First-principles data

r²SCAN shifted to the HSE06 gap run on AgAl5Se8 in C2 finished: refractive index n (λ → ∞) = 2.38, ε∞ = 5.69, real refractive index (589 nm) = 2.52, static electronic birefringence = 0.013, Δn(589 nm) = 0.023, direct absorption edge (α = 1 μm⁻¹) = 2.77 eV
DFT-r2SCAN run on MgTa2S4 in Imm2, at 600 K finished: median group velocity vg of the heat carriers in the most thermally resistive direction = 3.2 km/s, median τph (heat carriers, lowest-κ direction) = 14 ps
r²SCAN+SOC run on Ca4SbTe2I in I4/mmm finished: ΔSO = 0.61 eV, magnitude of the valence-band spin splitting = 0.00 meV, valence-band spin-splitting strength αv = 0.00 eV Å, spin splitting of the conduction band = 0.00 meV, k-linear conduction-band spin-splitting coefficient = 0.00 eV Å
r²SCAN+rVV10 run on I4/mmm Pa(110) on Pm-3m SrMg(110) finished: work of interfacial separation = 1.52 J m⁻², shortest distance across the interface = 3.23 Å, ΔΦ (Pa relative to SrMg) = 0.64 eV